MS2 predicts that AuSrBaAs [F-43m] has a unit cell volume (16 atoms) of 468.5 Å³.
r²SCAN gives GdBrF2 [P21/m] a volume of the unit cell (Z = 2) of 142.2 Å³ and a volume per atom of 17.77 Å³.
GGA-PBE gives NiFeV6 [Pm-3] a cell volume V (8 atoms) of 101.0 Å³.
GFN1-xTB (tight binding) gives niobium [Fm-3m] a unit cell volume of 76.52 Å³, a number of atoms in the cell of 4 and a volume per atom of 19.13 Å³.
r²SCAN predicts that Nb3InS6 [P63/mcm] has a volume of the unit cell (20 atoms) of 399.6 Å³.
MACE-MPA-0 (machine-learned potential) gives Cd6GdLa [P-6m2] a unit cell volume of 206.5 Å³ and a number of atoms in the cell of 8.
r²SCAN gives NiIrSi4 [P4/mmm] a unit-cell volume (Z = 1) of 84.72 Å³ and a volume per atom of 14.12 Å³.
MACE-MPA-0 (machine-learned potential) gives TaBiCa2O6 [Amm2] a unit cell volume (Z = 2) of 442.9 Å³.
r²SCAN gives Nb2Ti2ZrN5 [P-6m2] a volume of the unit cell of 105.0 Å³, a number of formula units Z of 1 and a volume per atom of 10.50 Å³.
r²SCAN predicts that ZnLa4GeO [Cmcm] has a volume of the unit cell of 762.7 Å³ and a number of formula units Z of 4.
r2SCAN+U gives Sc2NiO5 [C2/m] a unit cell volume of 360.3 Å³, a number of atoms in the cell of 32 and a volume per atom of 11.26 Å³.
SevenNet-l3i5 (machine-learned potential) gives Cr6IrPd [P-6m2] a volume of the conventional unit cell (8 atoms) of 101.1 Å³.
GGA-PBE predicts that Ti2NiCoO6 [R3] has a unit cell volume (hexagonal axes, Z = 3) of 309.9 Å³.
r²SCAN predicts that ZnTi3O [Cmcm] has a volume of the unit cell (Z = 4) of 267.8 Å³.
r²SCAN predicts that BiAlGeO5 [Pbam] has a volume of the conventional unit cell (Z = 4) of 359.0 Å³ and a volume per atom of 11.22 Å³.
GGA-PBE predicts that A15 Nb3Al [Pm-3n] has a unit cell volume of 140.4 Å³, a number of formula units Z of 2 and a volume per atom of 17.55 Å³.
r2SCAN+rVV10 gives SnLaRbSe3 [P21/m] a volume of the unit cell (12 atoms) of 419.6 Å³.
GGA-PBEsol gives HgZnMg2SSe3 [Pm] a unit cell volume of 199.5 Å³ and a number of formula units Z of 1.
r2SCAN+rVV10 gives SnSb7 [Pm] a conventional cell volume of 243.8 Å³ and a number of formula units Z of 1.
r²SCAN gives ordered InSe0.25S0.75 [Pm] a unit cell volume of 205.1 Å³, a number of atoms in the cell of 8 and a volume per atom of 25.63 Å³.
GGA-PBEsol predicts that rubidium lead iodide [Cmcm] has a volume of the unit cell (Z = 4) of 849.7 Å³ and a volume per atom of 42.48 Å³.
r2SCAN+rVV10 predicts that Ti5Sn3 [P63/mcm] has a cell volume V of 300.8 Å³ and a number of formula units Z of 2.
GGA-PBEsol gives BiCsS2 [R3m] a cell volume V (hexagonal axes) of 356.3 Å³, a number of formula units Z of 3 and a volume per atom of 29.69 Å³.
MACE-MPA-0 (machine-learned potential) predicts that PbSnAu2Ag2O4 [C2] has a cell volume V of 362.1 Å³, a number of atoms in the cell of 20 and a volume per atom of 18.10 Å³.